DFT results

| Formula | Symmetry | System | Method | Theoretical energy band gap [eV] |
|---|---|---|---|---|
| Gd₂CN₂O₂ | #164 | +1.6% (0001) biaxial strain | optB86b-vdW+U+SOC | 3.55 |
| MgSe₂ | #58 | in the MgTe₂ lattice | SCAN0 | 2.40 |